DFT results

[HSE06] Mg2ZnHgTe4 in Pm: hole mass (harmonic mean over directions) = 0.470 m_e, energy of mixing from MgHgTe2 and MgZnTe2 in the Pmn21 structure = 1.962 meV/atom